DFT results

Boltzmann equation in the hybrid HSE06, with Sr's mass set to 16 predicts that SrB₄O₇ (Pmn2₁) (temperature: 300, grain: 20, mass of: Sr, mass: 16.0) has a mean lattice thermal conductivity at 300 K by the Boltzmann equation in HSE06, with one element's mass changed of 22.00 W/(m K), a lattice thermal conductivity in its best direction at 300 K by the Boltzmann equation in HSE06, with one element's mass changed of 24.98 W/(m K), a lattice thermal conductivity in its worst direction at 300 K by the Boltzmann equation in HSE06, with one element's mass changed of 17.84 W/(m K), a ratio of the best direction's lattice thermal conductivity to the worst's at 300 K by the Boltzmann equation in HSE06, with one element's mass changed of 1.40, a mean lattice thermal conductivity with one isotope of each element at 300 K by the Boltzmann equation in HSE06, with one element's mass changed of 22.31 W/(m K) and a mean width of the phonons, as a share of their frequency, at 300 K by the Boltzmann equation in HSE06, with one element's mass changed of 0.61 %.